Calculated properties

- ZrS (zirconium monosulfide) in P4/nmm: GFN1-xTB (tight binding) cell volume V 80.27 Å³, number of atoms in the cell 4